Simulation summary

## NbO [Pm-3m, cubic]
PBEsol+DMFT results
Sommerfeld coefficient γ: 2.644 mJ/(mol K²)
experimental value: Sommerfeld coefficient = 2.48 mJ/(mol K²) (ordered defect NaCl)

## HfNiGe [P-6m2, hexagonal]
PBEsol+DMFT results
Sommerfeld coefficient γ: 3.321 mJ/(mol K²)